First-principles data

Formula; Space group; Method; Average distance from the Cd site to its first coordination shell [Å]
Sr2Cd4AlInSi2; C2; r2SCAN; 2.796